Calculated properties

RuPS in P2<sub>1</sub>/c, monoclinic, chlorine replacing sulfur (ClS) by r2SCAN with HSE06 band edges -> transition level above valence band (+1/0) 0.78 eV, transition level below conduction band (+1/0) 0.45 eV, transition level above valence band (0/-1) 1.10 eV, transition level below conduction band (0/-1) 0.14 eV
Hg2SnSe4 in I-4 by r2SCAN + SOC (remark: The undoped crystal's own electrons and holes change the coefficient by 10 μV/K or more up to 10¹⁸ per cm³ at 600 K and up to 10¹⁹ at 900 K, and the second set's often at heavier doping and lower temperature too. Those values, of which some even have their sign reversed, hang on the gap, and on giving electrons and holes the same relaxation time. r2SCAN usually makes a gap too narrow. HSE06 gives these bands a gap of 0.91 eV) -> undoped Seebeck coefficient with scattering by density of states (300 K) -818 μV/K, undoped Seebeck coefficient with scattering by density of states (600 K) -405 μV/K, undoped Seebeck coefficient with scattering by density of states (900 K) -260 μV/K
UNb<sub>3</sub> intermetallic in R-3m, rhombohedral by r2SCAN meta-GGA -> volume 19 Å³/atom
WCrNi14 in P4/mmm by r2SCAN meta-GGA -> plasma frequency 3.06 eV, rms Fermi velocity 1.83 ×10⁵ m/s, resistivity times mean free path 12.8 ×10⁻¹⁶ Ω m², lowest plasma frequency 2.34 eV, highest plasma frequency 3.37 eV, resistivity times mean free path along best axis 11.1 ×10⁻¹⁶ Ω m²
Na2CrO4 in R-3 by r2SCAN meta-GGA -> static permittivity 6
Ti<sub>3</sub>TaAl<sub>2</sub>C<sub>2</sub> (titanium tantalum aluminum carbide) in P3m1, trigonal by r2SCAN meta-GGA -> bulk modulus 162 GPa
HfMn<sub>4</sub>Sn intermetallic in F-43m, cubic by r2SCAN meta-GGA -> states at Fermi level with spin-orbit coupling 0.69 per eV per atom
Ti6SiN4 in Cmcm, (130) surface, ending in half a plane of Si over Ti by r2SCAN meta-GGA -> surface energy 1.6 J/m2
Y<sub>4</sub>MnOS<sub>6</sub> in P6<sub>3</sub>mc, hexagonal by r2SCAN meta-GGA -> mean Bader basin volume (Y) 14.0 Å³, mean Bader basin volume (Mn) 11.2 Å³, mean Bader basin volume (O) 13.3 Å³, mean Bader basin volume (S) 25.6 Å³
NiTi<sub>4</sub>Te<sub>8</sub> (nickel titanium telluride) in C2/m, monoclinic by r2SCAN+rVV10 -> mean Bader basin volume (Ni) 12.8 Å³, mean Bader basin volume (Ti) 11.0 Å³, mean Bader basin volume (Te) 32.6 Å³
Zr<sub>2</sub>Pd<sub>4</sub>ZnAl intermetallic in P-3m1, trigonal by PET-OMat-S (machine-learned potential) -> shear modulus (Hill average) 45.23 GPa, Young's modulus (Hill average) 122.5 GPa, elastic constant C11 208.8 GPa, elastic constant C12 117.6 GPa, elastic constant C13 90.83 GPa, elastic constant C33 238.2 GPa
cerium diphosphide in Cc, monoclinic by HSE06 hybrid DFT -> calculated band gap 1.0 eV
PaCl<sub>3</sub> (protactinium chloride) in Cmcm, orthorhombic by HSE06 hybrid DFT -> calculated least direct gap 1.38 eV
TiAgAl<sub>3</sub> intermetallic in P3m1, trigonal, at 20 gigapascals by PBEsol+DMFT -> largest lasting moment of a d shell in the paramagnet 0.230 μB, largest instantaneous moment of a d shell 1.711 μB, mass enhancement of the quasiparticles 1.147
Sr<sub>3</sub>LaMn<sub>2</sub>W<sub>2</sub>O<sub>12</sub> in P1, triclinic by r2SCAN meta-GGA -> Neel temperature 112 K, mean field temperature 190 K, Curie Weiss temperature -56 K, magnon bandwidth 163 meV, fastest magnon speed 6.0 km/s, slowest magnon speed 2.1 km/s
Y<sub>3</sub>Ge<sub>6</sub>N<sub>11</sub> in P4bm, tetragonal by r2SCAN meta-GGA (remark: signs depend on the cell's orientation) -> second-harmonic coefficient (d33) -6.01 pm/V, second-harmonic coefficient (d31) 4.50 pm/V
Ca<sub>3</sub>Ag<sub>2</sub>Ge (calcium silver germanide) in P-3m1, trigonal by r2SCAN meta-GGA -> net moment 0.0 μB/atom
InGa2AlSb4 in P3m1 by PET-MAD-S 1.6 (machine-learned potential) -> shear modulus (Hill average) 26.22 GPa, Young's modulus (Hill average) 66.38 GPa, elastic constant C11 85.48 GPa, elastic constant C12 31.42 GPa, elastic constant C13 22.76 GPa, elastic constant C33 100.4 GPa
Cu<sub>4</sub>SnS<sub>4</sub> (copper tin sulfide) in P2<sub>1</sub>/c, monoclinic by r2SCAN meta-GGA -> mean Bader basin volume (Cu) 13.7 Å³, mean Bader basin volume (Sn) 19.4 Å³, mean Bader basin volume (S) 23.3 Å³
Fe<sub>8</sub>Sn<sub>2</sub>B<sub>3</sub> (iron tin boride) in Pmmn, orthorhombic by r2SCAN meta-GGA -> resistivity times mean free path along worst axis 29.2 ×10⁻¹⁶ Ω m², spin polarisation of current 44 %
AgInTeSe in Cc, (11-1) surface, ending in Se over In and, on the other side, ending in Ag over Se and Ag by r2SCAN+rVV10 -> mean surface energy 0.43 J/m², mean tensile surface stress averaged over directions 0.0 N/m
Y<sub>10</sub>Ge<sub>3</sub>Bi<sub>3</sub> in P-62m, hexagonal by r2SCAN meta-GGA -> energy of formation -0.9 eV/atom
double perovskite Ca<sub>2</sub>ScSbO<sub>6</sub>, temperature: 300 K by r2SCAN meta-GGA -> frequency below which heat is carried (50%) 83 cm-1, frequency below which heat is carried (90%) 202 cm-1
Mg2Pd4Pt2P in I4/mmm by r2SCAN meta-GGA -> electrons per atom (filled shells, Pd 4d) 9.4, band centre from the Fermi level (filled shells, Pd 4d) -3.45 eV, electrons per atom (filled shells, Pt 5d) 9.1, band centre from the Fermi level (filled shells, Pt 5d) -3.62 eV, electrons per atom (filled shells, P 3p) 3.4, band centre from the Fermi level (filled shells, P 3p) -6.47 eV